DFT results

r²SCAN+rVV10 gives the (100) surface of Sc2SbTe in P4/mmm (ending in half a plane of ScTe over ScSb) a vertical relaxation of surface scandium (negative towards the centre of the slab) of -0.45 angstrom and a vertical relaxation of surface tellurium (negative towards the centre of the slab) of 0.16 angstrom.
r²SCAN gives the (210) surface of cubic perovskite CsCdF3 in Pm-3m (ending in half a plane of CsF over CdF2) a vertical relaxation of surface cesium (negative towards the centre of the slab) of -0.11 angstrom and a vertical relaxation of surface fluorine (negative towards the centre of the slab) of -0.06 angstrom.